When B2 ZrCo [Pm-3m] is calculated with HSEsol, the cell volume is 32.96 Å³, the number of atoms in the cell is 2 and the volume per atom is 16.48 Å³. We ran MACE-MPA-0 (machine-learned potential) on Ba3Lu2Se6 [I4/mmm] and found that its cell volume is 739.0 Å³ and its number of formula units Z is 2. We ran r2SCAN on Ag2Pd [I4/mmm, no. 139] and found that its unit-cell volume (6 atoms) is 98.70 Å³. We ran PET-MAD-S 1.6 (machine-learned potential) on Lu2CN2O2 [P6_3/mmc, no. 194] and found that its cell volume V (Z = 2) is 183.3 Å³. When MnMo4SiB2 [I4/mcm, no. 140] is calculated with r2SCAN, the cell volume is 387.5 Å³, the number of formula units Z is 4 and the volume per atom is 12.11 Å³. We ran PBE on Al4Sr [I4/mmm, no. 139] and found that its unit cell volume is 224.2 Å³ and its number of formula units Z is 2. We ran r2SCAN on TiMo2Al [Fm-3m] and found that its volume of the conventional unit cell (Z = 4) is 246.4 Å³. When Ru3LaSi2 [P6/mmm, no. 191] is calculated with r2SCAN, the conventional cell volume is 100.0 Å³ and the number of atoms in the cell is 6. When ThRh2 [P63/mmc] is calculated with r2SCAN, the conventional cell volume (6 atoms) is 113.6 Å³. We ran r2SCAN on ScAuLiAl [F-43m] and found that its cell volume V (16 atoms) is 262.5 Å³. We ran r2SCAN+D3(BJ) on 1T-TiSe2 and found that its volume of the unit cell (Z = 1) is 65.36 Å³ and its volume per atom is 21.79 Å³. We ran PET-OMAD-S (machine-learned potential) on AuZr2B2 [Cmmm, no. 65] and found that its unit cell volume is 138.8 Å³ and its number of atoms in the cell is 10.